According to rev-vdW-DF2, a 2D slab of HfZr₂STe₅ in Cm (1 monolayer) has a workfunction of 5.1 eV. According to rVV10, 1T-SnSe₂ in P3̄m1 (+4.5% strain along [112̄0], no Poisson relaxation) has a lowest optical-branch frequency at the BZ center (negative for an imaginary mode) of 106.1 cm^-1. According to r²SCAN, PbHf₃O₈ in P2 has an energy above the hull (EAH) of 35 meV atom⁻¹, an E_coh of 6.78 eV per atom, a crystal density of 9.57 g/cm³ and a formation energy with SOC of -3.032 eV per atom. According to r²SCAN, AgScCr₂O₈ in I4̄m2 has a frequency of the strongest IR mode of 848 cm^-1, an integrated IR intensity (strongest peak) of 4677 km/mol, an IR intensity summed over all modes of 10297 km/mol and a maximum polar-mode LO frequency ωLO of 967 cm^-1. At the r²SCAN level, the HoCu₄Cd (110) surface in F4̄3m (terminated by a half layer of Cu, with HoCu₂Cd beneath) shows a mean tensile surface stress (τ11 + τ22)/2 of 1.3 N/m. According to r²SCAN, Ba₄ScRe₂O₁₂ in R3̄m has a formation enthalpy of -2.8 eV per atom. According to r²SCAN+rVV10, Pa-3 MgTe2(110) on F-43m TiPtGe(110) has an ideal work of separation (W_sep) of 1.96 J/m2, a shortest interatomic distance across the interface of 2.72 angstrom and an interface dipole barrier of 0.577 eV. At the r²SCAN level, In₂O₃ in Pbcn (at T = 600 K) shows a cubic-to-harmonic force ratio in percent at classical thermal displacements of 23, a four-phonon scattering as a percentage of all scattering of heat-carrying phonons of 7 and a percentage contribution of tunneling to thermal conductivity of 11.